MgV2O5 (Cmcm) by r2SCAN+DMFT on the frontier bands at 600 K => instantaneous local magnetic moment along one axis from DMFT on the frontier bands 1 μB